Simulation summary

| Compound | Space group | System | Method | Remark | Result |
|---|---|---|---|---|---|
| Al2CuNiCo2Zr2 | R3m | double counting: fixed, bands: r2scan, kelvin: 600 | r2SCAN+DMFT at 600 K with a fixed double counting, paramagnetic | - | paramagnetic DMFT band gap 0.0 eV; m*/m_DFT from DMFT 1.44; Sommerfeld constant per formula unit calculated within DMFT 29.8 mJ/(mol K²); largest long-time local moment (z component, paramagnetic DMFT) 0.37 μB; largest instantaneous local magnetic moment along one axis from DMFT 1.41 μB |
| Li2NiW2O8 | P-1 | - | r2SCAN+U | - | bulk modulus B 126 GPa |
| AuPbAg2Cl6 | P-1 | - | r2SCAN+rVV10 shifted to the HSE06 gap | - | computed offset of the absorption onset above the band gap 0.04 eV; direct-transition absorption onset at α = 10 × 10⁴ cm⁻¹ 1.58 eV; 589 nm absorption coefficient due to k-conserving transitions 2.5 per μm; ideal solar conversion efficiency of a 0.5 micron thick PV cell without phonon-assisted absorption 29.4 % |
| Ba0.5Ca0.5ZrO3/SrZr0.25Ti0.75O3 on NdScO3(001) | - | - | a dielectric-dependent hybrid+SOC | this method failed a lab check: barrier for electrons | conduction band lineup (SrZr0.25Ti0.75O3 measured from Ba0.5Ca0.5ZrO3) -1.243 eV |
| Fe3As | P6_3/mmc | (0001) face, film 10.5 angstroms in thickness | r2SCAN+rVV10 | - | work function Φ 4.5 eV |
| La2AgMnSe5 | Cmcm | - | r2SCAN | - | computed bandgap 0.0 eV |
| Cs2Hg3I8 | Cm | - | r2SCAN | - | r²SCAN bandgap excluding SOC 2.06 eV |
| C18H18N4NiO6 | P-1 | - | r2SCAN+rVV10 | - | elastic modulus c11 27.4 GPa; elastic modulus c12 18.8 GPa; elastic modulus c13 19.1 GPa; elastic modulus c22 63.7 GPa; elastic modulus c23 11.5 GPa; elastic modulus c33 46.5 GPa |
| Ca2InGaO5 | Cmc21 | - | r2SCAN | - | n(Ga 4p) per atom summed over filled states 0.8; occupied Ga 4p band centre relative to the VBM -3.16 eV; n(O 2p) per atom summed over filled states 5.1; occupied O 2p band centre relative to the VBM -1.74 eV |
| GaY3Si3 | Imm2 | - | r2SCAN | - | electron–phonon mass-enhancement parameter λ 0.27; relative contribution of the three lowest phonon branches to λ 20 %; superconducting transition temperature 0.00 K; superconducting Tc from anisotropic theory 0.00 K; phonon-enhanced Sommerfeld coefficient 7.1 mJ/(K² mol of formula units); DOS at EF summed over both spin channels 0.34 per eV per atom |
| AlTlO2 | P6_3/mmc | - | PET-OMAD-S (machine-learned potential) | without LO-TO splitting | ω_max(Γ) 600 cm⁻¹ |
| Ag2Mg3F8 | C2/m | - | r2SCAN | - | elastic modulus c11 87.5 GPa; elastic modulus c12 41.5 GPa; elastic modulus c13 54.3 GPa; elastic modulus c22 106 GPa; elastic modulus c23 49.5 GPa; elastic modulus c33 101 GPa |
| YAG (Y3Al5O12) | Ia-3d | Zr substituting for Y, 1 in 12 | TM | - | total spin moment ms of the cell 1 μB; highest spin moment of any atom 0.544 μB |
| C7H5NdO7S | P-1 | - | r2SCAN and r2SCAN+rVV10 | - | optical permittivity ε_opt 3.04; ionic part of the relative permittivity 2.70; RI 1.74; birefringence Δn 0.333; R (below Eg) 0.073; electronic dipole polarizability 21.6 Å³ per formula unit |
| In4Sc | I4/m | - | r2SCAN | - | average QTAIM atomic volume of Sc 13.8 Å^3; average QTAIM atomic volume of In 26.4 Å^3 |
| zinc-blende ZnSe | F-43m | Ni_Zn, with 6.25% nickel | PBEsol+DMFT | - | largest persistent d-electron local moment in the paramagnet 0.860 μB; largest equal-time local magnetic moment of any d shell 1.104 μB |
| CrFeF6 | P312 | - | r2SCAN+U | - | ferromagnetic stabilization energy relative to the lowest competing magnetic order -33 meV per magnetic atom |
| Rh3Hf2Ca | P4/mmm | (101) face, terminated by half a layer of CaRh over Rh | r2SCAN | - | work function Φ 3.3 eV |
| In2PtZr6 | P-62m | - | r2SCAN | - | nearest-neighbour Zr–Pt distance 2.72 Å; nearest-neighbour Zr–In distance 3.05 Å |
| CuNi4La2Ge3 | P-4m2 | - | r2SCAN | - | Re εr at 633 nm wavelength -3.4; Im(ε) at 633 nm 18 |
| Bi2Sr2O2Se3 | C2/m | - | rSCAN | doubtful: it includes the strain energy of another functional's geometry | heat of formation -1.7 eV atom⁻¹ |
| CaNb2O4(011)/monoclinic HfO2(10-1) interface | - | - | r2SCAN+rVV10 | - | work of separation W_sep 2.80 J/m2; shortest interfacial contact distance 1.96 Å; interfacial dipole energy 0.31 eV |
| Hf8ON2 | C2/m | - | r2SCAN | - | DOS(EF) 0.43 per eV per atom |
| WSe7F48 | R-3 | (10-11) face | r2SCAN+rVV10 | - | surface energy per unit area 0.1 J/m2 |